First-principles data

r2SCAN+rVV10 predicts that Hg$_{3}$SeTe$_{2}$ in Cc has a volume of the conventional unit cell of 785.5 Å³ and a number of formula units Z of 4.